When orthorhombic AgCrS$_{4}$Sn in Imma, #74 is calculated with r2SCAN, the total spin moment is 0.00 μB per formula unit.
When cubic Cu$_{3}$KO$_{4}$ in Pm-3n, #223 is calculated with r²SCAN+U+rVV10, the total spin moment is 0.00 μB per formula unit.
When hexagonal Pr$_{7}$Pt$_{3}$ in P6$_{3}$mc, #186 is calculated with r2SCAN (remark: 4f moments left out), the total spin moment is 0.00 μB per formula unit.
When orthorhombic O$_{3}$RuSr in Imma, #74 is calculated with PW91, the total spin moment is 1.88 μB per formula unit.
When olivine lithium cobalt arsenate is calculated with r²SCAN+U, the total spin moment is 0.00 μB per formula unit.
We ran LDA+U on SrCu3Ru4O12 in Im-3 and found that its total spin moment is 0.39 μB per formula unit.
We ran r²SCAN+rVV10 on tetragonal CuO$_{2}$Sr in P4$_{2}$/mmc, #131 and found that its total spin moment is 0.00 μB per formula unit.
We ran r2SCAN on Zn3FeTeSe3 in Pmm2 and found that its total spin moment is 0.00 μB per formula unit.
We ran r2SCAN on tetragonal Co$_{4}$FeNi$_{4}$ in I4/mmm, #139 and found that its total spin moment is 12.77 μB per formula unit.
We ran r2SCAN on monoclinic AlCu$_{2}$Eu in C2/m, #12 (remark: another spin order may be lower) and found that its total spin moment is 7.18 μB per formula unit.
We ran r²SCAN+U on Mg2AlCr3O8 in R-3m and found that its total spin moment is 0.00 μB per formula unit.
When Cu3TaTe4 in P-43m is calculated with r²SCAN+rVV10, the total spin moment is 0.00 μB per formula unit.
We ran r2SCAN on VNiB in Cmcm and found that its total spin moment is 0.00 μB per formula unit.
We ran r²SCAN+rVV10 on triclinic GaS$_{2}$ in P-1, #2 and found that its total spin moment is 0.00 μB per formula unit.
When CaAg2Si2 in P4/nmm is calculated with r2SCAN, the total spin moment is 0.00 μB per formula unit.
We ran r2SCAN on orthorhombic MnNiPdPt in Pmmm, #47 and found that its total spin moment is 5.25 μB per formula unit.
When monoclinic BrLaO$_{3}$Ti in C2/m, #12 is calculated with r²SCANh, the total spin moment is 0.00 μB per formula unit.
When Ru2TaEr in Fm-3m, no. 225 is calculated with r2SCAN (remark: 4f moments left out), the total spin moment is 0.00 μB per formula unit.
We ran r2SCAN on K5Na5Ga2O8 in Pmc21 and found that its total spin moment is 0.00 μB per formula unit.
When hexagonal Mn$_{2}$Si$_{3}$Ti$_{3}$ in P6$_{3}$/mcm, #193 is calculated with r2SCAN, the total spin moment is 3.37 μB per formula unit.
When monoclinic Br$_{2}$NNb in P2$_{1}$/m, #11 is calculated with r²SCAN+D4, the total spin moment is 0.00 μB per formula unit.
When trigonal BeCrLiO$_{8}$P$_{2}$ in P3, #143 is calculated with r²SCAN+U (remark: the magnetic order is undecided), the total spin moment is 3.00 μB per formula unit.
When tetragonal Hf$_{3}$Ru$_{4}$Ta in P4/mmm, #123 is calculated with r2SCAN, the total spin moment is 0.00 μB per formula unit.
We ran PBE on orthorhombic Al$_{2}$Li$_{2}$NiY in Cmcm, #63 and found that its total spin moment is 0.00 μB per formula unit.